{"compound": "rutile stannic oxide", "space_group": "P4_2/mnm, no. 136", "system": "Si-on-Sn substitution", "method": "DD-RSH-CAM", "emission width at 300 K (electron capture at charge +1) [eV]": 0.75}
{"compound": "SrNi2As2", "space_group": "I4/mmm, no. 139", "system": "(100) plane strained biaxially by -1.5%", "method": "DFT (PBEsol)", "lowest optical phonon at the zone centre (negative if imaginary) [cm⁻¹]": -29.22}
{"compound": "Hf3Pd2Cu", "space_group": "P4/mmm", "method": "r2SCAN meta-GGA", "states at the Fermi level per eV per atom of its element (Hf 5d)": 1.28, "states at the Fermi level per eV per atom of its element (Pd 4d)": 0.31, "states at the Fermi level per eV per atom of its element (Cu 3d)": 0.21}
{"compound": "CaAg2Sb2", "space_group": "Cmcm, no. 63", "method": "r2SCAN meta-GGA", "colour CIELAB (L*)": 73, "colour CIELAB (a*)": 6, "colour CIELAB (b*)": 9, "colour CIELAB (C*)": 11}
{"compound": "Zr5Ni4Al", "space_group": "P4/m, no. 83", "system": "-1.6% strain applied along the [110] axis", "method": "DFT-LDA", "density of states within about 0.2 eV of the Fermi level [states/eV per atom]": 0.722}
{"compound": "CsRbBi2H2", "space_group": "P1, no. 1", "method": "DFT (PBEsol)", "calculated band gap [eV]": 0.0}
{"compound": "BaCaP", "space_group": "P4/nmm, no. 129", "method": "PET-MAD-S 1.6 (machine-learned potential)", "volume [Å³/atom]": 30}
{"compound": "PdCu4Au", "space_group": "F-43m, no. 216", "method": "r2SCAN meta-GGA", "states at the Fermi level [per eV per atom]": 0.48}
{"compound": "BaPt4O8", "space_group": "R-3m, no. 166", "method": "DFT-LDA", "volume [Å³/atom]": 15}
{"compound": "half-Heusler TbNiSb", "method": "r2SCAN meta-GGA", "remark": "signs depend on the cell's orientation", "ions' part of the Pockels coefficient (r41) [pm/V]": -0.72}
{"compound": "ZrSi deposited on Si(001), with Te segregated at the interface", "method": "r2SCAN meta-GGA", "interface energy [J/m²]": 1.54}
{"compound": "CsLiInBr3", "space_group": "P2_1/m, no. 11", "method": "r²SCAN+rVV10 shifted to the HSE06 gap", "refractive index at 589 nm (at 13° from a)": 1.84, "refractive index at 589 nm (along b)": 1.88, "refractive index at 589 nm (at 20° from c)": 1.89}
{"compound": "ZnAl6SiP8", "space_group": "Imm2, no. 44", "method": "LAK", "magnetic moment [μB/atom]": 0.0}
{"compound": "Fe10OF19", "space_group": "P1, no. 1", "method": "r²SCAN+U", "nearest neighbours (Fe–O) [Å]": 1.82, "nearest neighbours (Fe–F) [Å]": 1.97}
{"compound": "RbCr3O5", "space_group": "C2/m, no. 12", "method": "r²SCAN+U", "other spins edge below the valence band top [eV]": 0.05, "other spins edge above the conduction band bottom [eV]": 0.39}
{"compound": "MgH2Se2O8", "space_group": "P21/c", "method": "r2SCAN meta-GGA", "isochoric specific heat at 298 K [J/(g K)]": 0.663}
{"compound": "Ba3Pt4Zn7", "space_group": "C2/m, no. 12", "method": "r2SCAN meta-GGA", "colour CIELAB (L*)": 79, "colour CIELAB (a*)": -3, "colour CIELAB (b*)": 8, "colour CIELAB (C*)": 8}
{"compound": "GeSi7", "space_group": "I-43m, no. 217", "method": "r2SCAN meta-GGA", "formation energy [eV/atom]": 0.0}
{"compound": "Ca2CuF8", "space_group": "C2/m, no. 12", "method": "r2SCAN meta-GGA", "remark": "without LO-TO splitting", "highest zone-center phonon [cm-1]": 702}
{"compound": "InGa3PSb3", "space_group": "Amm2, no. 38", "system": "(100) plane strained biaxially by +1.5%", "method": "PBE0", "calculated smallest direct gap [eV]": 1.029, "median energy of the optical transitions [eV]": 4.441}
{"compound": "KTlS", "space_group": "P2_1/m, no. 11", "method": "r²SCAN+rVV10", "band centre from the valence band top (filled shells, S 3p) [eV]": -1.65}
{"compound": "calcite-type InBO3", "space_group": "R-3c", "system": "C on O's site", "method": "r²SCAN with HSE06 band edges", "remark": "further charges may be stable", "transition level above valence band (+4/+2) [eV]": 1.24, "transition level below conduction band (+4/+2) [eV]": 3.46, "transition level above valence band (+2/+1) [eV]": 2.07, "transition level below conduction band (+2/+1) [eV]": 2.63, "transition level above valence band (+1/0) [eV]": 2.74, "transition level below conduction band (+1/0) [eV]": 1.96}
{"compound": "La3Pd2CuIn3", "space_group": "P-62m, no. 189", "method": "r2SCAN meta-GGA", "nearest neighbours (Cu–In) [Å]": 2.78, "nearest neighbours (Pd–In) [Å]": 3.00, "nearest neighbours (La–Pd) [Å]": 3.12}
{"compound": "Zr4AgAuN2", "space_group": "Amm2, no. 38", "method": "r2SCAN meta-GGA", "nearest neighbours (Zr–N) [Å]": 2.25, "nearest neighbours (Ag–Au) [Å]": 2.76}